First-principles data

PBEsol predicts that Au$_3$Cr in I4/mmm (remark: other calculations of this phase find no net moment) has a magnetic moment of 4.10 μB per formula unit.